Ir2Cu3Al3 [C2/m]; vdW-DF-cx; volume of the unit cell (16 atoms) 210.1 Å³